First-principles data

[r2SCAN+rVV10] CuMgNiCoSe₄ (P2₁/m, No. 11) (remark: the magnetic order is undecided): highest magnetic moment on any atom = 2.26 μB, μ_0M = 0.03 T, magnitude of the spin polarization at the Fermi level = 12 %
[r2SCAN meta-GGA] orthorhombic MnNiGe (Pnma) (remark: the magnetic order is undecided): highest magnetic moment on any atom = 3.54 μB, μ_0M = 0.98 T, magnitude of the spin polarization at the Fermi level = 3 %, FM stabilisation energy against the most favourable competing order = 4 meV per magnetic atom
[r2SCAN meta-GGA] Mg₂ZrTl (P4/mmm, No. 123) (remark: the magnetic order is undecided): highest magnetic moment on any atom = 0.36 μB, μ_0M = 0.00 T, magnitude of the spin polarization at the Fermi level = 0.00 %, FM stabilisation energy against the most favourable competing order = -2 meV per magnetic atom
[r2SCAN meta-GGA] NaAgFe₂S₄ (Pc, No. 7): highest magnetic moment on any atom = 3.68 μB, μ_0M = 0.63 T
[r2SCAN+rVV10] BiRuO₅ (R-3c, No. 167) (remark: the magnetic order is undecided): highest magnetic moment on any atom = 0.42 μB, μ_0M = 0.13 T, magnitude of the spin polarization at the Fermi level = 63 %, FM stabilisation energy against the most favourable competing order = 1 meV per magnetic atom
[r2SCAN meta-GGA] TiMnSi₄ (F222, No. 22): highest magnetic moment on any atom = 1.83 μB, μ_0M = 0.00 T, magnitude of the spin polarization at the Fermi level = 0.00 %, FM stabilisation energy against the most favourable competing order = -9 meV per magnetic atom
[r2SCAN meta-GGA] NiRh (P4/mmm, No. 123): highest magnetic moment on any atom = 1.01 μB, μ_0M = 0.87 T, magnitude of the spin polarization at the Fermi level = 50 %, FM stabilisation energy against the most favourable competing order = 25 meV per magnetic atom
[r2SCAN meta-GGA] YPb₂ (I4/mmm, No. 139): highest magnetic moment on any atom = 0.26 μB, μ_0M = 0.08 T, magnitude of the spin polarization at the Fermi level = 1 %, FM stabilisation energy against the most favourable competing order = 13 meV per magnetic atom